DFT results

Cd$_{3}$PbSTe$_{3}$ (P3m1) was studied in GGA-PBEsol, where its unit cell volume equals 271.5 Å³, its number of atoms in the cell equals 8 and its volume per atom equals 33.93 Å³.

Within PET-OMat-S+D3(BJ) (machine-learned potential), zinc-blende InP (F-43m) is found to have a unit cell volume (Z = 4) of 204.6 Å³.

Within MACE-MPA-0 (machine-learned potential), EuHfO$_{2}$Cl$_{2}$ (P4mm) is found to have a unit cell volume of 108.4 Å³ and a number of atoms in the cell of 6.

La$_{6}$Zn$_{4}$AlIn intermetallic (I4/mmm) was studied in SevenNet-l3i5 (machine-learned potential), where its unit cell volume equals 660.1 Å³ and its number of formula units Z equals 2.

AgHg$_{3}$Li$_{12}$ intermetallic (Pm$\bar{3}$m) was studied in SevenNet-l3i5 (machine-learned potential), where its unit cell volume (Z = 1) equals 280.5 Å³.

La$_{5}$RuSn$_{2}$ intermetallic (Pbam) was studied in GGA-PBEsol, where its unit cell volume (16 atoms) equals 483.5 Å³ and its volume per atom equals 30.22 Å³.

Within r²SCAN, Y$_{4}$SiTe$_{3}$ (P2/c) is found to have a unit cell volume (Z = 2) of 457.1 Å³.

Co$_{3}$Ni$_{4}$Ag intermetallic (P2/m) was studied in GGA-PBE, where its unit cell volume equals 94.27 Å³ and its number of formula units Z equals 1.

Co4NiCu3 (R-3m) was studied in GGA-PBEsol, where its unit cell volume (hexagonal axes) equals 259.7 Å³ and its number of atoms in the cell equals 24.

Ca$_{2}$PdAl$_{3}$ intermetallic (P6$_{3}$/mmc) was studied in r²SCAN, where its unit cell volume (Z = 2) equals 241.1 Å³.

CuNiO$_{2}$ (copper nickel oxide) (C2/m) was studied in PET-OMat-S (machine-learned potential), where its unit cell volume (8 atoms) equals 79.51 Å³.

Within r²SCAN+D4, Te$_{3}$SeO$_{8}$ (Ama2) is found to have a unit cell volume of 755.0 Å³ and a number of formula units Z of 4.

Na3ScBr6 (P21/c) was studied in r²SCAN+rVV10, where its unit cell volume equals 542.2 Å³ and its number of atoms in the cell equals 20.

Within PBE+U, MnCrNiO4 (Cmcm) is found to have a unit cell volume of 335.2 Å³ and a number of atoms in the cell of 28.

Within PBE+D3(BJ), TaMoSSe$_{3}$ (P3m1) is found to have a unit cell volume (Z = 1) of 119.2 Å³ and a volume per atom of 19.86 Å³.

Au$_{2}$AgInSn$_{4}$ intermetallic (P2/m) was studied in GGA-PBEsol, where its unit cell volume equals 191.0 Å³ and its number of formula units Z equals 1.

MgCd$_{7}$O$_{8}$ (magnesium cadmium oxide) (P3m1) was studied in GGA-PBEsol, where its unit cell volume (16 atoms) equals 248.0 Å³.

Sn2GeF8 (C2/m) was studied in r²SCAN+rVV10, where its unit cell volume equals 343.4 Å³ and its number of formula units Z equals 2.

Within GGA-PBE, Nd$_{6}$RuFe$_{6}$In$_{16}$ intermetallic (I4/mmm) is found to have a unit cell volume (58 atoms) of 1300 Å³.

Within GGA-PBE, Ho$_{4}$Co$_{13}$B$_{4}$ (holmium cobalt boride) (Cmmm) is found to have a unit cell volume (Z = 2) of 558.6 Å³.

Within r²SCAN+U, ZnNi$_{2}$WO$_{6}$ (zinc nickel tungsten oxide) (R3) is found to have a unit cell volume (hexagonal axes) of 316.8 Å³ and a number of atoms in the cell of 30.

calcite-type CdCO$_{3}$ was studied in LDA, where its unit cell volume (hexagonal axes, 30 atoms) equals 334.1 Å³ and its volume per atom equals 11.14 Å³.

Within r²SCAN+rVV10, C10H8Cl2N8Zn (Cc) is found to have a unit cell volume (116 atoms) of 1310 Å³ and a volume per atom of 11.29 Å³.

Y$_{6}$NiZn$_{2}$ intermetallic (Immm) was studied in r²SCAN, where its unit cell volume (Z = 4) equals 928.1 Å³.

Ca$_{2}$HfSnO$_{6}$ (calcium hafnium tin oxide) (Fm$\bar{3}$m) was studied in GGA-PBE, where its unit cell volume equals 544.8 Å³, its number of atoms in the cell equals 40 and its volume per atom equals 13.62 Å³.

Within WC, Ir2Ni (P-3m1) is found to have a unit cell volume of 39.29 Å³ and a number of atoms in the cell of 3.

Within PBE+D3(BJ), WSSe (Cm) is found to have a unit cell volume (24 atoms) of 447.3 Å³.

2H-Au was studied in r²SCAN, where its unit cell volume equals 35.26 Å³ and its number of atoms in the cell equals 2.

fluorite-type SrCl$_{2}$ was studied in GGA-PBEsol, where its unit cell volume equals 330.9 Å³ and its number of formula units Z equals 4.

BaIr$_{2}$Pd intermetallic (R3m) was studied in r²SCAN+rVV10, where its unit cell volume (hexagonal axes) equals 274.6 Å³ and its number of formula units Z equals 3.

LiMg$_{4}$Cu$_{4}$Ge$_{4}$ (lithium magnesium copper germanide) (P$\bar{4}$3m) was studied in GGA-PBEsol, where its unit cell volume equals 207.2 Å³ and its number of atoms in the cell equals 13.

Within r²SCAN, Ag4TiSn3Te8 (R-3m) is found to have a unit cell volume (hexagonal axes, 48 atoms) of 1310 Å³ and a volume per atom of 27.30 Å³.